Formula & Method & Result \\
\hline
monoclinic NbAs$_2$(001)/rhombohedral SrCN$_2$(01$\bar{1}$2) interface, coincidence cell 4 & r2SCAN+rVV10 & shortest distance across the interface 2.18 Å; interfacial dipole 2.08 eV \\
trigonal Ti$_2$O(10$\bar{1}$0)/monoclinic Lu$_2$SiO$_5$(20$\bar{1}$) interface & r2SCAN+rVV10 & shortest distance across the interface 2.05 Å; interfacial dipole 1.10 eV \\
orthorhombic Co$_2$Si(100)/tetragonal AgYTe$_2$(001) interface & r2SCAN+rVV10 & shortest distance across the interface 2.49 Å; interfacial dipole -0.25 eV \\
I4/mcm CuAl2(101) on I-42d CuBSe2(110) & r2SCAN+rVV10 & shortest distance across the interface 2.05 Å; interfacial dipole 0.16 eV \\
cubic ZnAl$_2$O$_4$(111)/hexagonal MoS$_2$(0001) interface & r2SCAN+rVV10 & shortest distance across the interface 2.27 Å \\
Pm-3m YZn(100) on I41/a ZrGeO4(001) & r2SCAN+rVV10 & shortest distance across the interface 2.31 Å; interfacial dipole -0.521 eV \\
MoSi2-type TaNi$_2$(110)/cubic Ge(111) interface & r2SCAN+rVV10 & shortest distance across the interface 2.35 Å; interfacial dipole 0.01 eV \\
cubic TiC(100)/tetragonal Ba$_3$In$_2$O$_6$(001) interface & r2SCAN+rVV10 & shortest distance across the interface 1.97 Å; interfacial dipole 2.04 eV \\
hexagonal Cr$_2$AlC(0001)/rhombohedral InF$_3$(01$\bar{1}$2) interface, coincidence cell 2 & r2SCAN+rVV10 & shortest distance across the interface 1.77 Å; interfacial dipole 0.421 eV \\
P4/nmm TaMoN(001) on I-42d MgGeP2(110) & r2SCAN+rVV10 & shortest distance across the interface 2.28 Å; interfacial dipole -2.34 eV \\
WC-type MoP(0001)/4H SiC(0001)A interface, coincidence cell 3 & r2SCAN+rVV10 & shortest distance across the interface 2.26 Å; interfacial dipole 0.620 eV \\
fcc Pt(111)/tetragonal Sr$_4$P$_2$O(001) interface, coincidence cell 3 & r2SCAN+rVV10 & shortest distance across the interface 2.35 Å; interfacial dipole 3.25 eV \\
Pbcn W2C(010) on P41212 TeO2(100) & r2SCAN+rVV10 & shortest distance across the interface 1.87 Å; interfacial dipole 0.36 eV \\
CrB-type NiB(010)/cubic BaS(100) interface & r2SCAN+rVV10 & shortest distance across the interface 2.88 Å; interfacial dipole 2.12 eV \\
fcc Cu(110)/perovskite LaLuO$_3$(111) interface & r2SCAN+rVV10 & shortest distance across the interface 1.93 Å; interfacial dipole 2.20 eV \\
Fm-3m DyH2(111) on R-3m RbLaO2(0001) & r2SCAN+rVV10 & shortest distance across the interface 3.40 Å; interfacial dipole 1.15 eV \\
Pnma PdSi(011) on F-43m GaP(100) & r2SCAN+rVV10 & shortest distance across the interface 2.30 Å; interfacial dipole 0.586 eV \\
R3m NiS(10-11) on Pbcn AlTaO4(010) & r2SCAN+rVV10 & shortest distance across the interface 1.93 Å; interfacial dipole 0.335 eV \\
Pm-3m BaSnO3(110) on Pn-3m Cu2O(110) & r2SCAN+rVV10 & shortest distance across the interface 1.83 Å; interfacial dipole 0.485 eV \\
cubic C(110)/rhombohedral B$_6$P(10$\bar{1}$1) interface & r2SCAN+rVV10 & shortest distance across the interface 1.64 Å \\
fcc Cu(111)/A-type Nd$_2$O$_3$(0001) interface, coincidence cell 2 & r2SCAN+rVV10 & shortest distance across the interface 2.04 Å; interfacial dipole 1.02 eV \\
cubic Bi$_4$Si$_3$O$_{12}$(100)/SiO$_2$(001) [P4$_1$2$_1$2] interface & r2SCAN+rVV10 & shortest distance across the interface 1.61 Å \\
Fm-3m LaH2(110) on F-43m AlAs(110) & r2SCAN+rVV10 & shortest distance across the interface 2.69 Å; interfacial dipole -2.23 eV \\
rock-salt KF(100)/cubic ZnGa$_2$O$_4$(100) interface & r2SCAN+rVV10 & shortest distance across the interface 1.89 Å \\